PBEsol predicts that AsLa2Mg2Sb2 [I4/mmm] has a conventional cell volume (Z = 2) of 393.0 Å³. MACE-MPA-0 (machine-learned potential) gives LuIn2AuO6 [P-1] a cell volume V of 130.0 Å³ and a number of formula units Z of 1.